| compound | symmetry | theory | average hole effective mass [m_e] |
|---|---|---|---|
| LiScS2 | R-3m | r2SCAN+rVV10, without spin-orbit coupling, averaged at 300 K, over all directions | 0.78 |